Simulation summary

## Li2Pb9(P4O13)2(P2O7)2 (space group P-1)
r2SCAN meta-GGA results
hole eff. mass (8° from bc-plane normal): 10 m₀
hole mass 22° off [011]: 22 m₀
hole mass 17° off [01−1]: 24 m₀

## Sc-Zn-Ga compound ScZn4Ga (space group P6/mmm)
r2SCAN meta-GGA results
Drude plasma frequency: 6.34 eV
root-mean-square Fermi velocity: 8.53 ×10⁵ m/s
product of resistivity and mean free path: 10.9 ×10⁻¹⁶ Ω m²
minimum plasma frequency: 5.70 eV
maximum plasma frequency: 7.46 eV
ρ0λ along the best axis: 8.77 ×10⁻¹⁶ Ω m²

## vanadium cobalt silicide (V3Co9Si4) (space group Pm-3m)
GGA-PBEsol results
ρ_calc: 7.61 g/cc
decomposition energy ΔEd (compound minus competing phases): 68 meV atom⁻¹
density of states at the Fermi level: 1.14 per eV per atom

## mercury rhenium oxide (Hg2ReO5) (space group P-1)
r²SCAN+rVV10 results
average net Bader charge per Hg atom: 0.89 e
average net Bader charge per Re atom: 2.92 e
average net Bader charge per O atom: -0.94 e